Computed values

| Formula | Symmetry | System | Theory | Remark | Result |
|---|---|---|---|---|---|
| Ca7NbSi4O17F | Pc | interstitial H | r2SCAN with HSE06 band edges | - | (+1/-1) charge transition level above the VBM 4.00 eV; (+1/-1) charge transition level below the CBM 1.58 eV |
| orthorhombic strontium yttrate (SrY2O4) | Pnma | point defect Sr(Y), crystallographic site 4c, frac. coords. [0.08, 0.25, 0.39] | r2SCAN with HSE06 band edges | further charges may be stable | (0/-1) charge transition level above the VBM 1.05 eV; (0/-1) charge transition level below the CBM 4.26 eV |
| triclinic tungstic oxide | P-1 | point defect V(O), 2i position, fractional coordinates 0.22, 0.03, 1.01 | HSE | further charges may be stable | (+2/+1) charge transition level above the VBM 2.93 eV; (+2/+1) charge transition level below the CBM 0.04 eV; (+1/0) charge transition level above the VBM 2.97 eV; (+1/0) charge transition level below the CBM 0.00 eV |
| rhombohedral lithium niobite (LiNbO2) | R3m | point defect H(i) | r2SCAN with HSE06 band edges | - | (+1/0) charge transition level above the VBM 1.53 eV; (+1/0) charge transition level below the CBM 0.92 eV; (0/-1) charge transition level above the VBM 2.04 eV; (0/-1) charge transition level below the CBM 0.41 eV |
| half-Heusler TiPtGe | F-43m | Ge vacancy | HSE | - | (+2/+1) charge transition level above the VBM 0.45 eV; (+2/+1) charge transition level below the CBM 1.18 eV; (-1/-2) charge transition level above the VBM 1.07 eV; (-1/-2) charge transition level below the CBM 0.56 eV; (-2/-3) charge transition level above the VBM 1.09 eV; (-2/-3) charge transition level below the CBM 0.53 eV |
| m-hafnium dioxide | - | S(O)–Ca(Hf) center | r²SCAN | Ca_Hf–S_O(+4) may not be converged | (+4/+2) charge transition level above the VBM 0.60 eV |
| cristobalite-type boron arsenate | - | point defect B(As) | HSE | - | (0/-1) charge transition level above the VBM 2.57 eV; (0/-1) charge transition level below the CBM 4.29 eV; (-1/-2) charge transition level above the VBM 3.67 eV; (-1/-2) charge transition level below the CBM 3.19 eV |
| orthopyroxene magnesium metagermanate | - | point defect O(i) | r2SCAN with HSE06 band edges | - | (+1/0) charge transition level above the VBM 1.16 eV; (+1/0) charge transition level below the CBM 3.84 eV; (0/-1) charge transition level above the VBM 2.50 eV; (0/-1) charge transition level below the CBM 2.49 eV; (-1/-2) charge transition level above the VBM 3.10 eV; (-1/-2) charge transition level below the CBM 1.90 eV |